First-principles data

* V₂FeGe in P4₂/mmc, no. 131: r2SCAN unit cell volume 102.7 Å³, number of atoms in the cell 8
* Rb₃SbTe₄ in I4̄3m, no. 217: MACE-MPA-0 (machine-learned potential) unit cell volume (16 atoms) 725.4 Å³